Calculated properties

[r²SCAN+rVV10] Rb5AuO2Te in P4/mmm: rate of change of the band gap with pressure = -16.7 meV/GPa, calculated volume deformation potential of the band gap aV = 0.40 eV, calculated volume deformation potential of the minimum direct band gap = 0.25 eV, bulk modulus (K) = 23.8 GPa
[HSEsol] tetragonal Mo₈Cr(110) slab in No. 139, thickness t = 13.1 Å (remark: doubtful: it includes the strain energy of another functional's geometry): E_surf = 3.40 J/m2
[r2SCAN] tetragonal Pd₅Au₄In in No. 123: NN Pd–Au separation = 2.76 Å, NN Pd–In separation = 2.76 Å
[r2SCAN] antiperovskite SrPt₃P(001) slab, terminated by Pt over 2 Sr: WF = 3.60 eV
[r2SCAN] orthorhombic BaMg₅Sn₂ in No. 71: density of states at the Fermi level = 0.23 per eV per atom
[r2SCAN] hexagonal Hf₂Cr₃Ir in No. 194: Curie-Weiss temperature θCW = -1220 K
[r2SCAN] rhombohedral NaGd₂F₇ in No. 166: NN Gd–F separation = 2.16 Å, NN Na–F separation = 2.49 Å
[HSE06] cubic Ba₂Si₃O₆(TeO₃)₂ in No. 198: calculated direct band gap = 5.00 eV, bandgap calculated with spin–orbit coupling (SOC) = 4.78 eV
[r²SCAN+rVV10] monoclinic IrPdIn₂ in No. 4: mean atomic volume = 17.4 A^3/atom
[r2SCAN] monoclinic Rb₃TlF₇ in No. 8: formation energy = -2.35 eV/atom
[r2SCAN] monoclinic La₃Ni₂Ge₄ in No. 12: interband imaginary permittivity ε″ at 0.5 eV = 42, interband imaginary permittivity ε″ at 0.75 eV = 40, interband imaginary permittivity ε″ at 1 eV = 30, interband imaginary permittivity ε″ at 1.25 eV = 17, interband imaginary permittivity ε″ at 1.5 eV = 15, interband imaginary permittivity ε″ at 2 eV = 13
[r2SCAN] cubic UNi₄Sn in No. 216: net spin moment = 0.00 Bohr magnetons per atom